Simulation summary

Task: estimate the DFT (r2SCAN) result for CaAs2P in P-1, triclinic.
Answer: unit-cell volume (8 atoms) 179.4 Å³

Task: estimate the PET-MAD-S 1.6 (machine-learned potential) result for BiAlSe3 in R-3c.
Answer: unit-cell volume (hexagonal axes) 713.1 Å³ and number of atoms in the cell 30

Task: estimate the r2SCAN+U result for Li3MnAl3O7 in P2_1, monoclinic.
Answer: unit-cell volume 294.8 Å³ and number of atoms in the cell 28

Task: estimate the DFT (PBEsol) result for MgSi2 in R-3m, rhombohedral.
Answer: unit-cell volume (hexagonal axes) 170.9 Å³ and number of atoms in the cell 9

Task: estimate the SCAN result for fcc Pt.
Answer: unit-cell volume (4 atoms) 59.13 Å³

Q: What does r2SCAN+rVV10 give for KAg2AcTe4 in I4mm?
A: The unit-cell volume is 484.5 Å³, the number of atoms in the cell is 16 and the volume per atom is 30.28 Å³.

Q: What does DFT (r2SCAN) give for monoclinic Cr5Te8?
A: The unit-cell volume is 671.9 Å³, the number of atoms in the cell is 26 and the volume per atom is 25.84 Å³.

Task: estimate the r2SCAN+rVV10 result for Sc2MnCo2Sn in P-3m1.
Answer: unit-cell volume 95.30 Å³ and number of formula units Z 1

Task: estimate the PBE+D3(BJ) result for Al4TeSe2S in P31m, trigonal.
Answer: unit-cell volume 609.8 Å³ and number of atoms in the cell 24

Task: estimate the DFT (r2SCAN) result for CaGe2S4 in Pnma, orthorhombic.
Answer: unit-cell volume 679.8 Å³, number of atoms in the cell 28 and volume per atom 24.28 Å³

Task: estimate the DFT (PBEsol) result for SrIr3Ga2 in P6/mmm, hexagonal.
Answer: unit-cell volume 104.6 Å³ and number of formula units Z 1

Task: estimate the r2SCAN+rVV10 result for Cs2CaBr4 in P4/mmm, tetragonal.
Answer: unit-cell volume (Z = 2) 570.5 Å³

Task: estimate the rMS-RPBEl result for SrIn2Se4 in I422, tetragonal.
Answer: unit-cell volume (Z = 2) 436.7 Å³

Task: estimate the r2SCAN+rVV10 result for LiAgSn2Cl6 in R3, rhombohedral.
Answer: unit-cell volume (hexagonal axes, Z = 3) 779.4 Å³

Q: What does DFT (r2SCAN) give for ScGeH in Cmcm, orthorhombic?
A: The unit-cell volume (Z = 4) is 158.2 Å³.

Q: What does DFT (PBEsol) give for Ag2NiSn in Pm?
A: The unit-cell volume is 132.5 Å³ and the number of atoms in the cell is 8.

Q: What does r2SCAN+rVV10 give for Ag2TeI4 in I4/m, tetragonal?
A: The unit-cell volume is 490.0 Å³, the number of atoms in the cell is 14 and the volume per atom is 35.00 Å³.

Task: estimate the PET-OMAD-S (machine-learned potential) result for GaB5N3As3 in Cm, monoclinic.
Answer: unit-cell volume 289.0 Å³ and number of atoms in the cell 24

Q: What does DFT (PBEsol) give for Ni2GaBi in Pmc2_1, orthorhombic?
A: The unit-cell volume is 126.9 Å³, the number of formula units Z is 2 and the volume per atom is 15.87 Å³.

Q: What does DFT (PBEsol) give for TiAl2Si in I-4m2?
A: The unit-cell volume (8 atoms) is 116.2 Å³ and the volume per atom is 14.53 Å³.

Q: What does DFT (PBEsol) give for Fe2GaO4 in Imma, orthorhombic?
A: The unit-cell volume is 287.6 Å³ and the number of atoms in the cell is 28.

Q: What does DFT (r2SCAN) give for YInO3 in P63cm?
A: The unit-cell volume (30 atoms) is 420.3 Å³ and the volume per atom is 14.01 Å³.

Task: estimate the PET-MAD-S 1.6 (machine-learned potential) result for Na6ZnGa2 in R-3m.
Answer: unit-cell volume (hexagonal axes) 706.6 Å³ and number of formula units Z 3

Task: estimate the DFT (r2SCAN) result for AgBiOSe in Pca21.
Answer: unit-cell volume (Z = 4) 307.4 Å³